DFT results

When Nb<sub>2</sub>Os<sub>3</sub>Sn<sub>2</sub> intermetallic in R3m, #160 is calculated with SCAN+rVV10, the volume of the conventional unit cell (hexagonal axes) is 366.8 Å³ and the number of atoms in the cell is 21.
When VMoMn2Co12 in Imm2 is calculated with MACE-MPA-0 (machine-learned potential), the volume of the conventional unit cell (Z = 2) is 360.6 Å³.
When LiO<sub>8</sub> (lithium oxide) in Cm, #8 is calculated with GGA-PBEsol, the volume of the conventional unit cell (18 atoms) is 188.2 Å³ and the volume per atom is 10.46 Å³.
When RbGaGeCl<sub>6</sub> in P312, #149 is calculated with GGA-PBEsol, the volume of the conventional unit cell (Z = 1) is 268.7 Å³.